First-principles data

Crystal, Symmetry, Theory, Remark, Result
Bi₂GeSe₄, R3̄m, r2SCAN + spin-orbit coupling, "The undoped crystal's own electrons and holes change the coefficient by 10 μV/K or more up to 10¹⁹ per cm³ at 600 K and up to 10²⁰ at 900 K, and the second set's often at heavier doping and lower temperature too. Those values hang on the gap, and on giving electrons and holes the same relaxation time. r2SCAN usually makes a gap too narrow. HSE06 gives these bands a gap of 0.33 eV", intrinsic Seebeck coefficient at room temperature with DOS scattering -186 uV/K; intrinsic Seebeck coefficient at 600 K with DOS scattering -154 uV/K; intrinsic Seebeck coefficient at 900 K with DOS scattering -110 uV/K
F₂₂O₂SrZr₆, P6₃mc, r2SCAN shifted to the HSE06 gap, -, n(E ⊥ c) at 589 nm 1.70; real part of the refractive index for E ∥ c at 589 nm 1.65
B₂NbW, Amm2, LDA, -, volume per atom 10.5 Å³/atom
TcTi₃Zn₂, P4/mmm, r2SCAN, -, calculated band gap 0.00 eV